Simulation summary

| Formula | Symmetry | Method | Conventional cell volume [Å³] | Number of atoms in the cell | Volume per atom [Å³] |
|---|---|---|---|---|---|
| Ca2MgNSb | P4/mmm | PET-OMAD-S (machine-learned potential) | 100.9 | 5 | 20.19 |